compound & space group & functional & cell volume [Å³] & number of formula units Z \\
\hline
tetragonal Ta2VC3 & #139 & revTPSS & 125.6 & 2 \\